At the DFT (PBEsol) level, Au1 Pd1 in Pmma shows a transverse speed of sound in a polycrystal of 1.750 km/s and an elastic Debye temperature of 234.7 K.
At the PET-OMat-S (machine-learned potential) level, Y2AgHgGa4Al2 in C222 shows a transverse speed of sound in a polycrystal of 2.211 km/s and an elastic Debye temperature of 271.6 K.
At the DFT (PBEsol) level, Ca2Sb2O7 in C2/m shows a transverse speed of sound in a polycrystal of 2.658 km/s and an elastic Debye temperature of 352.3 K.